CaLa2SnN [P4/mmm] by HSE12s → unit-cell volume (Z = 1) 128.1 Å³, volume per atom 25.63 Å³
PbZnSe2 [P-6m2] by optB88-vdW → cell volume V (Z = 2) 258.0 Å³, volume per atom 32.25 Å³
MgCaSrTeO<sub>6</sub> [No. 8] by MACE-MPA-0+D3(BJ) (machine-learned potential) → conventional cell volume (20 atoms) 244.6 Å³
BiBe<sub>2</sub>Br [No. 156] by RPBE+D3 → conventional cell volume 99.03 Å³, number of formula units Z 1